1. triclinic C16H48Ge4In2P2 in P-1, #2: rVV10 cell volume V (Z = 1) 736.1 Å³, volume per atom 10.22 Å³
2. cubic NiCu2 in Fm-3m, #225: DFT (PBEsol) cell volume 156.4 Å³, number of atoms in the cell 12
3. trigonal Al6As2PSb3 in P31m, #157: DFT (r2SCAN) cell volume V (12 atoms) 307.3 Å³
4. orthorhombic Pb3CdSn2Te4Se2 in Cmmm, #65: PET-OMat-S (machine-learned potential) unit cell volume 763.4 Å³, number of formula units Z 2, volume per atom 31.81 Å³
5. SnC3O8 in C2: SevenNet-0 (machine-learned potential) unit cell volume 236.8 Å³, number of atoms in the cell 24
6. Ru2CoNi in Pmmm: DFT (r2SCAN) (remark: doubtful) volume of the unit cell (4 atoms) 48.59 Å³, volume per atom 12.15 Å³
7. orthorhombic TiNbAl2Ge2 in Amm2, #38: DFT (r2SCAN) unit cell volume 193.2 Å³, number of atoms in the cell 12
8. CuCrTe2 in R-3m: hybrid DFT (HSE06) unit cell volume (hexagonal axes, Z = 3) 333.3 Å³
9. rhombohedral Fe4C3O in R-3m, #166: DFT (PBEsol) conventional cell volume (hexagonal axes) 192.5 Å³, number of atoms in the cell 24
10. tetragonal SrTi2ZrO6 in P4/mmm, #123: DFT (PBEsol) unit cell volume 113.9 Å³, number of atoms in the cell 10, volume per atom 11.39 Å³
11. trigonal LaIn2N3 in P-3m1, #164: DFT (PBE) volume of the unit cell (6 atoms) 88.84 Å³
12. trigonal TiNbNi2Cu2 in P-3m1, #164: MACE-MPA-0 (machine-learned potential) cell volume V 79.71 Å³, number of atoms in the cell 6, volume per atom 13.29 Å³
13. triclinic Li2CuW2O8 in P-1, #2: PET-OMat-S (machine-learned potential) cell volume 147.7 Å³, number of atoms in the cell 13, volume per atom 11.36 Å³
14. rhombohedral Ba2PbMoO6 in R3, #146: DFT (r2SCAN) cell volume V (hexagonal axes, Z = 3) 482.7 Å³, volume per atom 16.09 Å³
15. NiCu4 in I4/m: DFT (PBEsol) unit cell volume 110.8 Å³, number of formula units Z 2
16. HfMoNi6 in P-6m2: DFT (r2SCAN) unit cell volume (8 atoms) 96.40 Å³
17. trigonal NbWSe4 in P-3m1, #164: PBE+D3(BJ) unit cell volume 245.9 Å³, number of formula units Z 2, volume per atom 20.50 Å³
18. tetragonal TiZn2Ir in P4/mmm, #123: PET-OMAD-S (machine-learned potential) volume of the conventional unit cell (Z = 1) 56.28 Å³
19. monoclinic KAsF6 (potassium hexafluoroarsenate) in C2/m, #12: hybrid DFT (HSE06) volume of the unit cell 260.2 Å³, number of formula units Z 2
20. hexagonal Y3AuAl5 in P-62m, #189: DFT (r2SCAN) unit-cell volume 187.7 Å³, number of atoms in the cell 9
21. Ca2AgBiTe4 in P2/m: DFT (LDA) unit cell volume (Z = 1) 234.2 Å³
22. rhombohedral GeS (germanium monosulfide) in R-3m, #166: r2SCAN+D4 conventional cell volume (hexagonal axes) 256.8 Å³, number of formula units Z 6
23. rock-salt LiBr in Fm-3m: vdW-DF-cx cell volume (8 atoms) 161.8 Å³, volume per atom 20.22 Å³
24. AgAlO2 in R-3m: CHGNet 0.3.0 (machine-learned potential) unit cell volume (hexagonal axes) 130.9 Å³, number of atoms in the cell 12
25. half-Heusler ScAuPb: DFT (r2SCAN) conventional cell volume 284.4 Å³, number of formula units Z 4
26. Ti3Co in Immm: DFT (r2SCAN) cell volume (Z = 2) 118.2 Å³, volume per atom 14.78 Å³
27. orthorhombic SnC (tin carbide) in Imm2, #44: rev-vdW-DF2 conventional cell volume (12 atoms) 214.3 Å³
28. tetragonal CsFeF5 in P4/mmm, #123: r2SCAN+U unit-cell volume 131.2 Å³, number of atoms in the cell 7
29. Heusler MgNi2In in Fm-3m, #225: DFT (PBEsol) cell volume 226.7 Å³, number of atoms in the cell 16
30. tetragonal Ni3Cu2 in I4/mmm, #139: SevenNet-l3i5 (machine-learned potential) unit cell volume (Z = 2) 111.1 Å³, volume per atom 11.11 Å³
31. orthorhombic TiCu3 in Pmmn, #59: PET-OMAD-S (machine-learned potential) unit-cell volume (Z = 2) 99.34 Å³, volume per atom 12.42 Å³
32. orthorhombic CdPo (cadmium polonide) in Pnnm, #58: DFT (r2SCAN) volume of the conventional unit cell (8 atoms) 301.2 Å³